{"formula": "Ru2Be3", "sg": "P4/mbm", "xc": "r2SCAN meta-GGA", "V_zz(Ru) [×10²¹ V/m²]": -5.77, "EFG asymmetry parameter η at the Ru site": 0.67, "absolute value of the nuclear quadrupole coupling constant of ruthenium [MHz]": 64.2, "max. NQR freq. (Ru) [MHz]": 17.9}
{"formula": "BaAgSeF", "sg": "P4/nmm", "case": "N on Se's site", "xc": "r²SCAN with HSE06 band edges", "zero-phonon line energy E_ZPL for capture of a hole by the defect with charge -1 [eV]": 1.24, "relaxation energy for hole capture in charge state -1 [eV]": 0.70, "avg. phonon energy (h⁺ capture at q = -1) [meV]": 9, "lower-bound Huang-Rhys factor for capture of a hole by the defect with charge -1": 76.3, "classical energy barrier for hole capture by multiphonon emission at charge -1 [eV]": 0.11, "vertical emission energy for radiative hole capture by the -1 state [eV]": 0.54}
{"formula": "C6H6N4O3Pb", "sg": "P2_1/c", "xc": "r²SCAN+rVV10", "hole density-of-states effective mass [m0]": 3.3, "valence band effective density of states N_v at 300 K [cm⁻³]": 1.5e+20, "E(VB) − E(VB−1) [eV]": 0.16}
{"formula": "Ba2Pd3ZnSb4", "sg": "P-4m2", "xc": "r²SCAN+rVV10", "crystal density [g/cm^3]": 7.80}